Computed values

* K3Mo10O30 (space group C2/m): PBE0 unit cell volume (Z = 2) 1250 Å³
* MnCu4In (space group F-43m): r2SCAN unit cell volume (24 atoms) 330.0 Å³, volume per atom 13.75 Å³
* Y2CoVN4 (space group P21): r2SCAN unit cell volume 184.3 Å³, number of formula units Z 2, volume per atom 11.52 Å³
* LaAlSe3 (space group P6_3/mmc): PBEsol unit cell volume (10 atoms) 272.0 Å³
* Sc6CoSe2 (space group P-62m): PBEsol unit cell volume 169.2 Å³, number of atoms in the cell 9
* Sc2Se (space group P6_3/mmc): PET-MAD-S 1.6 (machine-learned potential) unit cell volume (Z = 2) 136.7 Å³
* Cs8Pb7SnO12 (space group Pm): HSE06 unit cell volume 814.8 Å³, number of formula units Z 1
* Ti3Au3Zn3Al2Ga (space group P-1): PET-OMAD-S (machine-learned potential) unit cell volume (12 atoms) 184.1 Å³
* Zr3N2 (space group C2/m): r2SCAN unit cell volume (Z = 2) 145.7 Å³
* PtCu3 (space group R-3m): PBEsol unit cell volume (hexagonal axes) 150.6 Å³, number of formula units Z 3
* ZnPtSb (space group F-43m): r2SCAN unit cell volume 237.5 Å³, number of atoms in the cell 12, volume per atom 19.79 Å³
* CsPbBr3 (space group R-3c): r²SCAN+rVV10 unit cell volume (hexagonal axes, Z = 6) 1191 Å³
* ZrRuSi (space group P2_1/m): PBEsol (remark: doubtful: it relaxed to a cell whose proportions differ from the given one's by over 8%) unit cell volume 95.18 Å³, number of atoms in the cell 6, volume per atom 15.86 Å³
* RbHg2AlTe4 (space group P3_121): r2SCAN unit cell volume 894.7 Å³, number of atoms in the cell 24, volume per atom 37.28 Å³
* Au3CuSn4 (space group C2/m): PW91 unit cell volume 368.1 Å³, number of atoms in the cell 16
* Ho3Rh3Ga8 (space group Immm): r2SCAN unit cell volume (28 atoms) 492.8 Å³